monoclinic Sn3Ge in Cc | PBEsol | magnetic moment 0.00 μB per formula unit
orthorhombic BaNb2O4 in Pmmn | r2SCAN+rVV10 | magnetic moment per formula unit 0.00 μB
tetragonal BaMgBiF in P4/nmm | r2SCAN+rVV10 | total magnetic moment per formula unit 0.00 μB
orthorhombic Na3VO4 in Imma | r2SCAN | total magnetic moment 0.00 μB per formula unit
monoclinic V4Ni12Cu3Ga in P21/m | r2SCAN (remark: the magnetic order is undecided) | net magnetic moment per formula unit 0.00 μB
In2Cr3O12 in R32 | r2SCAN+U | magnetic moment per formula unit 0.00 μB
monoclinic Mn3PdPt2Ni6 in C2/m | HSE06 (remark: doubtful: the cell isn't fully relaxed; another spin order may be lower) | net magnetic moment 18.17 μB per formula unit
orthorhombic PVO4 in Cmmm | rVV10 | net magnetic moment per formula unit 0.00 μB